Calculated properties

Crystal & Symmetry & Case & Functional & Remark & Formation energy with Fermi level in mid gap [eV] \\
\hline
InNa3Se6Tm2 & C2/m & Tm vacancy, optimal growth conditions for forming the defect & r2SCAN+rVV10 with HSE06 band edges & further charges may be stable & 1.87 \\